First-principles data

PET-OMAD-S (machine-learned potential) gives rhombohedral CaZnC2O6 (R-3) a cell volume (hexagonal axes, 30 atoms) of 319.7 Å³.

PET-OMAD-S (machine-learned potential) predicts that monoclinic SnSb2O6 (C2/c) has a cell volume (36 atoms) of 462.4 Å³.

PBEsol predicts that cubic MnGe (P2_13) has a cell volume (8 atoms) of 102.7 Å³.

SCAN+rVV10 predicts that cubic Cs2LiBiCl6 (Fm-3m) has a cell volume (Z = 4) of 1151 Å³ and a volume per atom of 28.77 Å³.

r2SCAN gives monoclinic Ba3Pd4Sn2 (C2/m) a cell volume (Z = 2) of 491.6 Å³.

PBEsol predicts that trigonal YInW2O8 (P-3m1) has a cell volume (12 atoms) of 229.2 Å³.

PBE gives orthorhombic Ir5PdGe2Si (Amm2) a cell volume of 270.4 Å³ and a number of formula units Z of 2.

revPBE predicts that fcc LaH3 has a cell volume of 176.0 Å³ and a number of formula units Z of 4.

LDA gives kotulskite (PdTe) (P6_3/mmc) a cell volume of 82.50 Å³ and a number of atoms in the cell of 4.

rev-vdW-DF2 gives BiSb3Se4Te2 (Cm) a cell volume (20 atoms) of 587.2 Å³.

r2SCAN gives MgF2 (Pbcn) a cell volume of 128.4 Å³ and a number of atoms in the cell of 12.

HSE12s gives orthorhombic ScZr4Mg (Cmmm) a cell volume of 286.4 Å³ and a number of atoms in the cell of 12.